First-principles data

crystal; space group; functional; result
Ca2Pd3AuGa4; P-4m2; DFT-r2SCAN; "distance to the convex hull 45 meV atom⁻¹; cohesive energy 3.84 eV atom⁻¹; total density of states (TDOS) at EF 0.50 per eV per atom; Sommerfeld constant without mass enhancement 11.7 mJ/(mol K²); crystal density 7.56 g/cc; ΔEf with SOC -0.715 eV atom⁻¹"
Cu2RhSr; #59; DFT-r2SCAN; "distance to the convex hull 53 meV atom⁻¹; cohesive energy 3.88 eV atom⁻¹; total density of states (TDOS) at EF 0.43 per eV per atom; Sommerfeld constant without mass enhancement 4.04 mJ/(mol K²); crystal density 6.64 g/cc"
Au4S3Sr; #11; PET-MAD, harmonic, on a structure that the potential relaxed and DFT didn't; "ω_upper/ω_lower of the lowest phonon gap (MLIP, 1 if none) 1.34; ZPE (MLIP) 28.0 meV atom⁻¹; vibrational entropy at 298 K by a learned potential 352.8 J/(mol K)"
MoS5TeV2; #156; PBEsol+DMFT; Sommerfeld coefficient 36.459 mJ/(mol K²)